First-principles data

Compound  Symmetry  System  Method  Remark  Result
Nb2TaAu2  #139  on the lattice of Nb2VAu2  DFT (PBEsol)  -  C33 340.0 GPa; C44 98.39 GPa; Poisson's ratio ν_H in the Hill approximation 0.353; v_L (polycrystal) 4.845 km/s; S-wave velocity of the polycrystalline material 2.308 km/s; Debye temperature from elastic constants 304.3 K
interface between Cu3Au(111) and SnO2(100)  -  -  r2SCAN+rVV10  this method failed a lab check: a work of adhesion's change between two substrates  reversible work per unit area to separate the interface into two free surfaces 1.28 J m⁻²; adhesion energy W_ad (capped at twice the metal's surface energy) 1.28 J m⁻²; contact angle θ 102 °
YZr3N4  #65  (010) facet, top layer YZrN2, then Zr2N2  DFT (r2SCAN)  -  electron work function 1.55 eV
MgZnHg2S4  I-42m  on the lattice of MgCdHg2S4  DFT (r2SCAN)  -  computed min. direct gap 1.077 eV
CaIrTeO6  #163  -  hybrid DFT (HSE06)  -  ε_∞ 4.30; index of refraction (n) 2.07; birefringence δ 0.468; below-gap reflectance 0.122; electronic polarizability 14.7 Å³ per formula unit
Rb3NiH6  #225  -  N12  -  electronic density of states near the Fermi level (within about 0.2 eV) 0.324 states/eV per atom; Hill shear modulus 9.73 GPa; isotropic Young's modulus in the Voigt–Reuss–Hill (VRH) scheme 25.06 GPa; C11 33.13 GPa; C12 12.99 GPa; C44 9.50 GPa
amorphous C36Si29H26N9 (ρ = 1.934 g/cm³)  -  -  r2SCAN+rVV10  a learned potential made the glass  E-modulus 104.365 GPa; average bond length d_avg 1.840 Å; formation energy relative to the pure elements 0.017 eV per atom; pressure (−Tr(σ)/3) -3.143 GPa
Ag5Au4Zn4  #87  -  DFT (r2SCAN)  -  product of resistivity and electron mean free path along the least favourable axis 11.7 ×10⁻¹⁶ Ω m²